{"compound": "Al1 Cu2 Ga1 O4", "space_group": "P2/m, No. 10", "method": "PBE", "unit-cell volume [Å³]": 86.78, "number of formula units Z": 1}
{"compound": "Cs1 S2 Sc1", "space_group": "R-3m, No. 166", "method": "r²SCAN+rVV10", "volume of the conventional unit cell (hexagonal axes) [Å³]": 306.0, "number of formula units Z": 3, "volume per atom [Å³]": 25.50}
{"compound": "C2 Si1 Ti1", "space_group": "P3m1, No. 156", "method": "PET-OMAD-S (machine-learned potential)", "unit cell volume [Å³]": 46.37, "number of atoms in the cell": 4}
{"compound": "C1 La1 Si2 W2", "space_group": "P4/mmm, No. 123", "method": "PET-OMAD-S (machine-learned potential)", "unit cell volume (Z = 1) [Å³]": 96.59, "volume per atom [Å³]": 16.10}
{"compound": "Ag1 Cd1 Na1 Se2", "space_group": "P3m1, No. 156", "method": "r2SCAN", "volume of the unit cell [Å³]": 121.0, "number of formula units Z": 1}
{"compound": "Cd2 Fe3 Sn1", "space_group": "P4/mmm, No. 123", "method": "PBEsol", "unit cell volume [Å³]": 92.05, "number of formula units Z": 1}
{"compound": "Fe1 Mn4 Ni1 O8", "space_group": "P1, No. 1", "method": "PBE+U", "unit cell volume [Å³]": 158.1, "number of atoms in the cell": 14, "volume per atom [Å³]": 11.29}
{"compound": "fluorite titanium dioxide", "space_group": "Fm-3m, No. 225", "method": "PBE", "unit cell volume (Z = 4) [Å³]": 112.9}
{"compound": "Cl6 Cs2 Cu1 In1", "space_group": "Cmcm, No. 63", "method": "r²SCAN+rVV10", "cell volume V (40 atoms) [Å³]": 1056}
{"compound": "Zn4Al", "space_group": "C2/m", "method": "r2SCAN", "conventional cell volume [Å³]": 147.0, "number of atoms in the cell": 10, "volume per atom [Å³]": 14.70}
{"compound": "cubic nickel oxide", "method": "LAK", "unit cell volume [Å³]": 75.36, "number of atoms in the cell": 8}
{"compound": "Al1 In1 Mg1 O4", "space_group": "R3m, No. 160", "method": "PBEsol", "unit cell volume (hexagonal axes, Z = 3) [Å³]": 235.2}
{"compound": "Co1 Rh1 W2", "space_group": "Pmm2, No. 25", "method": "r2SCAN", "volume of the unit cell [Å³]": 55.24, "number of atoms in the cell": 4}
{"compound": "Ba1 Ca1 Hf1 O6 Zr1", "space_group": "I-4, No. 82", "method": "PBEsol", "unit cell volume [Å³]": 271.8, "number of formula units Z": 2, "volume per atom [Å³]": 13.59}
{"compound": "CuAu-ordered AgInSe2", "space_group": "P-4m2", "method": "PBEsol", "unit cell volume (Z = 1) [Å³]": 109.2}
{"compound": "K1 Rb1 S1", "space_group": "Pnma, No. 62", "method": "r²SCAN+rVV10", "volume of the unit cell [Å³]": 379.8, "number of atoms in the cell": 12}
{"compound": "β-cristobalite silica", "space_group": "I-42d, No. 122", "method": "PBEsol+D3(BJ)", "cell volume V [Å³]": 172.8, "number of atoms in the cell": 12}
{"compound": "La2 N1 P1", "space_group": "P4/mmm, No. 123", "method": "r2SCAN", "unit cell volume (Z = 1) [Å³]": 94.38, "volume per atom [Å³]": 23.60}
{"compound": "CaAg2SiSTe3", "space_group": "Cm", "method": "HSE06", "unit-cell volume [Å³]": 479.6, "number of atoms in the cell": 16}
{"compound": "barium zirconium borate", "space_group": "R-3, No. 148", "method": "PBE", "volume of the unit cell (hexagonal axes, 30 atoms) [Å³]": 404.7}
{"compound": "As2 Ca4 Cs1 Rb3 Sb2", "space_group": "I4mm, No. 107", "method": "SevenNet-0+D3(BJ) (machine-learned potential)", "volume of the conventional unit cell [Å³]": 896.1, "number of formula units Z": 2}
{"compound": "Pt1 S2 Se2 W1", "space_group": "C2/m, No. 12", "method": "rVV10", "volume of the unit cell (12 atoms) [Å³]": 255.9}
{"compound": "C1 Hf2 N1", "space_group": "I4_1/amd, No. 141", "method": "PBEsol", "unit cell volume (Z = 4) [Å³]": 189.3}
{"compound": "PbHgSTe", "space_group": "R3m", "method": "PET-OMAD-S (machine-learned potential)", "cell volume (hexagonal axes, 12 atoms) [Å³]": 401.3, "volume per atom [Å³]": 33.44}
{"compound": "Pb1 Te2 Zn1", "space_group": "P3m1, No. 156", "method": "r²SCAN+D3(BJ)", "volume of the conventional unit cell [Å³]": 275.7, "number of formula units Z": 2, "volume per atom [Å³]": 34.47}
{"compound": "As2 Ge1 Sb2 Si1 Zn2", "space_group": "C2, No. 5", "method": "MACE-MPA-0 (machine-learned potential)", "cell volume (16 atoms) [Å³]": 412.1}
{"compound": "alpha-zinc phosphide", "space_group": "P4_2/nmc, No. 137", "method": "r2SCAN", "conventional cell volume (40 atoms) [Å³]": 731.6}
{"compound": "Ag1 Al5 Ti1", "space_group": "Cm, No. 8", "method": "EAM (force field)", "unit cell volume (14 atoms) [Å³]": 236.5}
{"compound": "La2FeIrSi4", "space_group": "Amm2", "method": "r2SCAN", "conventional cell volume (16 atoms) [Å³]": 299.0}
{"compound": "Au2 In1 Y3", "space_group": "P4/mmm, No. 123", "method": "HSEsol", "conventional cell volume (Z = 1) [Å³]": 141.7}
{"compound": "S1 Se1 Te2 Zn4", "space_group": "P2/m, No. 10", "method": "PBEsol", "volume of the unit cell (8 atoms) [Å³]": 158.3}
{"compound": "Ga8 Ni1 Pd2", "space_group": "C2/m, No. 12", "method": "r2SCAN", "unit cell volume [Å³]": 350.7, "number of formula units Z": 2}